Calculated properties

francium lithium actinium chloride (Fr2LiAcCl6) [Fm-3m]
functional: r²SCAN+rVV10
nearest neighbours (Li–Cl): 2.56 Å
nearest neighbours (Ac–Cl): 2.85 Å
nearest neighbours (Fr–Cl): 3.83 Å

lithium nickel iron oxide (Li3Ni3FeO8) [P-1]
functional: r²SCAN+U
nearest neighbours (Ni–O): 1.86 Å
nearest neighbours (Fe–O): 2.00 Å
nearest neighbours (Li–O): 2.00 Å

CaIrPN [P4/nmm]
functional: DFT (r2SCAN)
nearest neighbours (P–N): 1.61 Å
nearest neighbours (Ca–N): 2.32 Å
nearest neighbours (Ir–P): 2.34 Å

SrZnNi(PO4)2 [P-1]
functional: r²SCAN+U
nearest neighbours (P–O): 1.51 Å
nearest neighbours (Zn–O): 1.93 Å
nearest neighbours (Ni–O): 2.00 Å
nearest neighbours (Sr–O): 2.53 Å